First-principles data

r2SCAN meta-GGA predicts that scheelite-type barium tungstate (at T = 600 K) has a median free path (heat carriers) of 8.9 nm, a median speed (heat carriers) of 1.9 km/s and a median lifetime (heat carriers) of 4.0 ps. r2SCAN+rVV10 with HSE06 band edges predicts that FeAs2(010)/TeO3(01-12) has a valence offset (film less substrate) of 2.01 eV and a conduction offset (film less substrate) of 0.18 eV. r2SCAN+rVV10 gives C4H14B5NO11 (P-1, No. 2) an electron mass (at 19° from [10−1]) of 0.77 m_e, an electron mass (at 24° from [1−11]) of 0.82 m_e and an electron mass (at 10° from b) of 1.3 m_e. r2SCAN meta-GGA predicts that ZnMn2S4 (Fd-3m) has a field gradient's asymmetry (S) of 0.00, a quadrupole coupling size (S) of 2.90 MHz and a highest NQR line (S) of 1.45 MHz. r2SCAN + SOC predicts that mobile holes (h⁺) in CsLaCdTe3 (Cmcm, No. 63) has a highest power factor over relaxation time (300 K) of 5.7 ×10¹⁰ W/(m K² s), a highest power factor over relaxation time (600 K) of 14 ×10¹⁰ W/(m K² s) and a highest power factor over relaxation time (900 K) of 20 ×10¹⁰ W/(m K² s). r2SCAN meta-GGA gives the neutral Mo vacancy in Ta12MoO33 (C2, No. 5) (in the molybdenum-rich limit) a formation energy of 12.03 eV. r2SCAN meta-GGA gives CaTa4N6 (Cmcm, No. 63) a mean Bader basin volume (Ca) of 11.0 Å³, a mean Bader basin volume (Ta) of 10.5 Å³ and a mean Bader basin volume (N) of 12.1 Å³. r2SCAN meta-GGA gives PtAl8 (I4/mmm, No. 139) a permittivity at 633 nm (ε1) of -31 and a permittivity at 633 nm (ε2) of 27. r2SCAN meta-GGA predicts that NaAlOSe (Pmc21, No. 26) has a r2SCAN gap without the coupling of 3.47 eV. r2SCAN meta-GGA predicts that Cs2(OH)F (P21/m, No. 11) has an electrons per atom (filled shells, Cs 5p) of 5.9, a band centre from the valence band top (filled shells, Cs 5p) of -6.77 eV, an electrons per atom (filled shells, O 2p) of 5.2, a band centre from the valence band top (filled shells, O 2p) of -1.03 eV, an electrons per atom (filled shells, H 1s) of 0.3 and a band centre from the valence band top (filled shells, H 1s) of -4.00 eV. DFT (PBEsol) predicts that Pt5Ni (P4/mmm, No. 123) (in the ferromagnetic phase) has a lattice constant a of 2.745 Å, a lattice constant c of 11.36 Å, a density of 20.06 g/cm³ and a mean distance to the nearest neighbour of 2.662 Å. r2SCAN meta-GGA predicts that ScCo2Sb (Fm-3m, No. 225) has a permittivity at 633 nm (ε1) of 28 and a permittivity at 633 nm (ε2) of 21. r2SCAN meta-GGA predicts that Ta4FePt (P4/mcc, No. 124) has a resistivity times mean free path along worst axis of 18.7 ×10⁻¹⁶ Ω m² and a spin polarisation of current of 23 %. r2SCAN meta-GGA gives SrHo2S4 (Pnma, No. 62) (at T = 600 K) a median speed (heat carriers along the best direction) of 1.6 km/s and a median lifetime (heat carriers along the best direction) of 3.9 ps. HSE06 hybrid DFT gives a (010) surface slab of Pd8AgZn2 (around 10 Å in thickness, indices relative to the ordered structure's axes, outermost Pd exchanged for Ni) a magnetic moment of 0.13 μB per atom. r2SCAN meta-GGA gives a-BSiPOx (B:Si:P = 39:36:25) (remark: a learned potential made the glass) a static dielectric constant of 4.184. r2SCAN shifted to the HSE06 gap gives CaMg3Ta2N6 (C2/m, No. 12) a computed onset above band gap of 0.67 eV, an onset of direct absorption at 10 per μm of 2.97 eV, a direct absorption at 589 nm of 0.45 per μm and an efficiency of an ideal solar cell 0.5 μm thick by direct absorption of 12.8 %. r2SCAN + SOC predicts that YMnInSe3 (P21/m, No. 11) has a magnetic anisotropy constant of 0.091 MJ/m³ and a magnetic anisotropy energy of 0.094 meV per magnetic atom. r2SCAN meta-GGA predicts that Sc4Ga3Si (Pmm2, No. 25) has a formation energy of -0.73 eV per atom. r2SCAN meta-GGA gives Y2Pt3AuSn4 (P-4m2, No. 115) a mean interband ε2 from 800 to 2500 nm of 22. r2SCAN+rVV10 gives Rb3AuI2 (Immm, No. 71) a mean Bader basin volume (Rb) of 30.4 Å³, a mean Bader basin volume (Au) of 55.8 Å³ and a mean Bader basin volume (I) of 63.2 Å³. r2SCAN+U gives CaCrO(AsO4) (P212121, No. 19) a quadrupole coupling size (Cr) of 40.0 MHz, a highest NQR line (Cr) of 20.0 MHz, a field gradient Vzz (As) of 6.91 ×10²¹ V/m², a field gradient's asymmetry (As) of 0.70, a quadrupole coupling size (As) of 52.0 MHz and a highest NQR line (As) of 28.0 MHz. DFT (PBEsol) gives AlIn3O6 (R3, No. 146) a bulk modulus of 178 GPa. r2SCAN meta-GGA gives the Y3CTe(100) surface (Cmcm, No. 63) (7.6 Å slab) a mean distance to the nearest neighbour of 2.499 Å, a distance between the film's outermost nuclei of 5.943 Å and a shortest distance between two atoms of 2.268 Å.